Crystal, Space group, System, Theory, Remark, Total magnetic moment per atom [Bohr magnetons per atom]
C14H24N2NiO15P4, No. 15, external pressure of 2 GPa, HSE06+SOC, -, 0.0
Sb4As2Te3, No. 12, -, r2SCAN+rVV10, -, 0.0
InPd2Np2, No. 127, -, DFT (r2SCAN), -, 0.0
Ca2Fe(PO4)2·2H2O, No. 2, -, r2SCAN+U, -, 0.0
CoGe, No. 193, -, DFT (r2SCAN), -, 0.0
Ti2ZrCr2CO4, No. 44, constrained to the Cr2ZrTi2CN4 lattice, DFT (r2SCAN), doubtful, 0.6
TaAg2XeF11, No. 8, -, r2SCAN+rVV10, -, 0.0
ZnCoYGe2, No. 51, -, DFT (r2SCAN), -, 0.0
HfCr2, Fd-3m, -, DFT (r2SCAN), -, 0.0
SrNiZr2N4, Cmcm, -, DFT (r2SCAN), -, 0.0
Mn2PbI6, No. 12, -, rVV10, -, 1.1
Ti2VB3, Cmcm, -, DFT (r2SCAN), -, 0.0
Hf5Fe4Co, P4/mmm, -, DFT (r2SCAN), -, 0.0
NpBa2O2N2, No. 139, -, DFT (r2SCAN), -, 0.0
RuLaBa2O6, No. 2, "(100) plane strained biaxially by +1%, remaining dimensions unchanged", r2SCAN+rVV10, not the ground state, 0.3
Tl3BO3, No. 176, -, r2SCAN+rVV10, -, 0.0